Computed values

a-As29Ge28S30Se13
functional: r²SCAN with HSE06's shift
remark: a learned potential made the glass
refractive index at 1550 nm: 2.890

Ba2InO3Br [P4/nmm]
functional: DFT (r2SCAN)
wavenumber of the most intense Raman band: 68 cm-1
percentage contribution of the strongest mode to the total integrated Raman intensity: 47
scattering efficiency of the strongest Raman line: 120 ×10⁻⁹ per cm per sr
Raman efficiency summed over all modes: 260 ×10⁻⁹ per cm per sr
mean ε_∞: 3.97

Ba8RhPd5 [I-4]
functional: DFT (r2SCAN)
electric field gradient V_zz at Rh: -4.59 ×10²¹ V/m²
EFG asymmetry (Rh): 0.00

YCuTe2 [P3m1], Ni on the Cu site (Ni(Cu))
functional: r²SCAN+rVV10 with HSE06 band edges
remark: further charges may be stable
FWHM at room temperature of the luminescence from electron capture by a centre of charge 0: 0.22 eV

CsPdPuCl6 [P312]
functional: r²SCAN+U
occupied Pu 5f band center relative to the valence band maximum: -0.56 eV
occupation n_3p per Cl atom: 5.4
occupied Cl 3p band center relative to the valence band maximum: -2.80 eV

Ti2GeO6 [Ibam], conduction-band electrons
functional: HSE06 with spin–orbit coupling
peak thermoelectric power factor per relaxation time at room temperature: 10 ×10¹⁰ W/(m K² s)
peak thermoelectric power factor per relaxation time at 600 K: 24 ×10¹⁰ W/(m K² s)
peak thermoelectric power factor per relaxation time at 900 K: 31 ×10¹⁰ W/(m K² s)

SrPt3Cu2 [P6/mmm]
functional: DFT (r2SCAN)
E_form: -0.59 eV atom⁻¹

Ta3Zn [Pm-3n]
functional: PET-MAD-S 1.6 (machine-learned potential)
polycrystalline longitudinal sound velocity: 3.997 km/s
isotropic aggregate V_S: 1.998 km/s
Θ_D (elastic): 259.9 K

C17H15NO4 [P1]
functional: r²SCAN+rVV10
C24: -3.9 GPa
C25: 3.7 GPa
C26: -3.5 GPa
C34: -2.5 GPa
C35: 1.9 GPa
C36: -1.3 GPa

Pm-3m CsHgF3(110) on Fm-3m Mg2Sn(110)
functional: r²SCAN+rVV10
ideal work of separation (W_sep): 2.44 J/m²
d_min (film–substrate): 1.88 Å

Ra3Pd2 [P63/mmc]
functional: DFT (r2SCAN)
density ρ: 6.74 g/cm^3
formation energy ΔE_cp relative to the most competing phases: 32 meV atom⁻¹
E_coh: 2.92 eV atom⁻¹
D(E_F): 0.32 per eV per atom

Zn2PaPuO8 [Cmmm]
functional: r²SCAN shifted to the HSE06 gap
long-wavelength refractive index: 2.33
electronic contribution to the dielectric constant: 5.43
refractive index at 589 nm: 2.55
birefringence Δn at long wavelengths: 0.308
589 nm birefringence: 0.443
direct optical absorption onset E_onset at 1 μm⁻¹: 2.34 eV

Ca2Cu3O5 [Immm]
functional: hybrid DFT (HSE06)
highest Cu on-site moment magnitude within atom-centered spheres: 0.70 μB

Ti3Al2Sn [Cmmm]
functional: DFT (r2SCAN)
average Bader charge of Ti: 0.80 e
average Bader charge of Al: -0.42 e
average Bader charge of Sn: -1.56 e

CuBeGaSe3 [Cm], F on Se's site, site 2a at 0.49 0 0.73, in the growth that favours it most
functional: r²SCAN with HSE06 band edges
remark: further charges may be stable
E_f(q = +1, E_F = E_VBM): 1.54 eV
E_f(q = 0, E_F = E_VBM): 2.31 eV
E_f(q = -1, E_F = E_VBM): 2.98 eV

Pt2SeS [Fmmm]
functional: DFT (PBEsol)
volume per atom: 19.8 Å^3/atom